With DFT (r2SCAN), we obtain for B4CeV (P6/mmm) a volume of the conventional unit cell (6 atoms) of 59.04 Å³ and a volume per atom of 9.840 Å³.

Calculations on CoFe4Pb2 (R-3m) with DFT-PBEsol yield a cell volume (hexagonal axes) of 306.1 Å³, a number of formula units Z of 3 and a volume per atom of 14.58 Å³.

Calculations on BaCdO8Se2 (P-1) with MACE-MPA-0 (machine-learned potential) yield a conventional cell volume of 186.6 Å³ and a number of formula units Z of 1.

Calculations on N8Nb4Ta3 (P-6m2) with DFT (r2SCAN) yield a unit cell volume (15 atoms) of 160.7 Å³.

With r²SCAN+U, we obtain for Co3O7Zn (R-3) a volume of the conventional unit cell (hexagonal axes) of 669.9 Å³ and a number of formula units Z of 6.

Calculations on CsCl-type KH (Pm-3m) with hybrid DFT (HSE06) yield a volume of the unit cell of 39.07 Å³ and a number of formula units Z of 1.

With DFT (LDA), we obtain for Zr6MnTe2 (P-62m) a unit cell volume (9 atoms) of 180.9 Å³.

Calculations on Pd4Ta3V (I4mm) with DFT-PBEsol yield a unit cell volume (16 atoms) of 249.5 Å³.

Calculations on InGaO3 (R3c) with DFT (r2SCAN) yield a unit cell volume (hexagonal axes, Z = 6) of 329.7 Å³.

With PET-OMat-S (machine-learned potential), we obtain for TaGe2 (Fddd) a unit cell volume of 396.6 Å³, a number of formula units Z of 8 and a volume per atom of 16.53 Å³.

With SevenNet-0 (machine-learned potential), we obtain for Al4Ni3Pt (P4/mmm) a volume of the conventional unit cell (8 atoms) of 101.8 Å³ and a volume per atom of 12.73 Å³.

Calculations on HfRuC (P-62m) with PET-MAD-S 1.6 (machine-learned potential) yield a unit cell volume (9 atoms) of 111.6 Å³ and a volume per atom of 12.40 Å³.